Simulation summary

Q: What does BLYP give for Ni4AuCuSn2 in R-3m?
A: The cell volume V (hexagonal axes) is 365.0 Å³ and the number of formula units Z is 3.

Q: What does r²SCAN+U give for Nb$_{3}$Fe$_{4}$RbO$_{12}$ in P1, no. 1?
A: The cell volume V is 261.8 Å³ and the number of formula units Z is 1.